First-principles data

## Na$_{2}$HF$_{4}$ (P2/m, no. 10)
r²SCAN results
electron effective mass: 5.80 m_0

## RbFeF3 (Cmmm)
r2SCAN+U results
electron effective mass: 39.00 m_0

## PtPdTiZrSi$_{2}$ (I2$_{1}$2$_{1}$2$_{1}$, no. 24)
PBEsol results
electron effective mass: 0.54 m_0

## MnCoTlCl$_{6}$ (P1, no. 1)
r2SCAN+U+rVV10 results
electron effective mass: 2.10 m_0

## C11H18N4O2S2 (P-1)
r2SCAN+rVV10 results
electron effective mass: 15.00 m_0

## BaTe$_{3}$ (P$\bar{4}$2$_{1}$m, no. 113)
r2SCAN+rVV10 results
electron effective mass: 0.56 m_0

## CdCu$_{2}$SiTe$_{4}$ (Ama2, no. 40)
r²SCAN results
remark: doubtful
electron effective mass: 0.27 m_0

## NH4K5Zn4Sn5S17 (I-4m2)
r2SCAN+rVV10 results
electron effective mass: 0.37 m_0

## PuAcRb$_{2}$S$_{4}$ (P2/m, no. 10)
r2SCAN+rVV10 results
electron effective mass: 7.30 m_0

## HgRbSbCl$_{6}$ (P312, no. 149)
r2SCAN+rVV10 results
electron effective mass: 1.10 m_0

## TaNpNaO$_{6}$ (P$\bar{3}$1c, no. 163)
r²SCAN results
electron effective mass: 18.00 m_0

## Zn$_{2}$SiO$_{5}$ (Imm2, no. 44)
r²SCAN results
electron effective mass: 0.53 m_0

## CaZn2IrO6 (C2/c)
r²SCAN results
electron effective mass: 3.40 m_0

## C$_{20}$H$_{20}$CoN$_{6}$O$_{10}$ (P$\bar{1}$, no. 2)
r2SCAN+rVV10 results
electron effective mass: 8.80 m_0

## LiMgRhH6 (P-43m)
r²SCAN results
electron effective mass: 0.51 m_0

## AuCuSr$_{4}$Sb$_{2}$ (P4/mmm, no. 123)
r²SCAN results
electron effective mass: 0.17 m_0

## Ag$_{2}$BaSiO$_{4}$ (I222, no. 23)
r²SCAN results
electron effective mass: 0.38 m_0

## MgK$_{2}$I$_{4}$ (Cmmm, no. 65)
rMGGAC results
electron effective mass: 0.45 m_0

## BiCd$_{3}$Br$_{2}$Cl (Pm, no. 6)
TASK results
electron effective mass: 0.16 m_0

## Eu$_{2}$CN$_{2}$Cl$_{2}$ (C2/m, no. 12)
r²SCAN results
electron effective mass: 1.50 m_0

## Cs2Sn3Sb2S10 (P21/c)
r2SCAN+rVV10 results
electron effective mass: 1.40 m_0

## Sm$_{2}$Si$_{2}$O$_{7}$ (P$\bar{1}$, no. 2)
r²SCAN results
electron effective mass: 0.57 m_0

## Zr3SSe5 (Cm)
rev-vdW-DF2 results
remark: doubtful: the gap is so narrow that the bands may be inverted
electron effective mass: 0.45 m_0

## InSiSe$_{3}$ (P$\bar{3}$1m, no. 162)
r2SCAN+rVV10 results
electron effective mass: 0.16 m_0

## Sn$_{2}$CaP$_{2}$ (P6$_{3}$/mmc, no. 194)
r2SCAN+rVV10 results
electron effective mass: 0.32 m_0

## BTe (Fmm2, no. 42), +3.38% shear strain between [010] and [100]
LDA results
remark: doubtful
electron effective mass: 0.36 m_0

## VBi$_{2}$SbO$_{8}$ (I$\bar{4}$, no. 82)
vdW-DF2 results
electron effective mass: 1.37 m_0

## MoCr$_{2}$O$_{8}$ (Cmm2, no. 35)
r2SCAN+U+rVV10 results
electron effective mass: 1.50 m_0

## In$_{2}$TmLiCl$_{6}$ (P2$_{1}$/c, no. 14)
r2SCAN+rVV10 results
electron effective mass: 0.66 m_0

## Zn$_{2}$MgK$_{3}$Sb$_{3}$O$_{12}$ (C2, no. 5)
PBEsol results
electron effective mass: 0.50 m_0

## Zn$_{4}$BeS$_{5}$ (I$\bar{4}$m2, no. 119)
HSE06 results
electron effective mass: 0.23 m_0

## Na$_{2}$PSe$_{2}$S (C2/m, no. 12)
r2SCAN+rVV10 results
electron effective mass: 0.62 m_0